Computed values

N3S3Cl3 (space group R3m) by HSE06+D3 → total magnetic moment per formula unit 0.00 Bohr magnetons
Ti2MnFePt4 (space group Cmmm) by DFT-LDA (remark: another spin order may be lower) → total spin moment 5.53 μB per formula unit
LiCr2F6 (space group P321) by r²SCAN+U → net moment per formula unit 5.00 μB
Cu2AgF3 (space group P-3m1) by DFT (r2SCAN) → total magnetic moment 0.36 μB per formula unit
C24H18CuN2O8 (space group P-1) by r²SCAN+rVV10 → magnetic moment per formula unit 1.00 μB
Fe4O5(OH)3 (space group P1) by r²SCAN+U → total magnetic moment 0.00 μB per formula unit
Nb4N5 (space group I4/m) by DFT (r2SCAN) → total magnetic moment 0.00 μB/formula unit
Bi3B5O12 (space group Pnma) by HSE06+D3 → magnetic moment 0.00 μB per formula unit
ZrSnTe (space group P4/nmm) by r²SCAN+rVV10 → total magnetic moment 0.00 μB per formula unit
MnPd5Sb (space group P4/mmm) by DFT (r2SCAN) → net magnetic moment 4.58 μB/formula unit
Sc4Os7Si6 (space group Im-3m) by DFT (r2SCAN) → magnetic moment 0.94 μB/formula unit
ZnCrO2 (space group Cmmm) by EV93 → net moment per formula unit 0.00 μB
RbCoCl3 (rubidium cobalt trichloride) (space group P4/mmm) by r²SCAN+rVV10 → magnetic moment 0.00 μB per formula unit
CaIn4P4 (space group P-3m1) by DFT (r2SCAN) → magnetic moment 0.00 μB/formula unit
CrFe2Ni9 (space group P4/mmm) by DFT (r2SCAN) → magnetic moment 15.0 μB/formula unit
Ni10HgAu (space group C2/m) by AM05 (remark: another spin order may be lower) → magnetic moment 4.77 μB per formula unit
C5H3Ag2N2O5V (space group P-1) by r²SCAN+rVV10 → magnetic moment per formula unit 0.00 μB
Gd4Si2O7Se3 (space group I4_1/amd) by DFT (r2SCAN) → total spin moment 0.00 μB/formula unit
cubic Laves phase YCo2 (space group Fd-3m) by PBEsol+SOC → total magnetic moment 1.65 μB per formula unit
Nb6InBi (space group Pm-3) by DFT (r2SCAN) (remark: the magnetic order is undecided) → net moment per formula unit 0.6 μB
Ru2B9N9 (space group R3m) by DFT (r2SCAN) (remark: the magnetic order is undecided) → total magnetic moment 0.22 μB per formula unit
Ta3MnO8 (space group Cm) by DFT (r2SCAN) (remark: not the ground state) → total spin moment 5.00 μB per formula unit
Cu2Zn (space group P-3m1) by DFT (r2SCAN) → net moment per formula unit 0.00 μB
In2GaAlO6 (space group P-6m2) by DFT (r2SCAN) → magnetic moment 0.00 μB per formula unit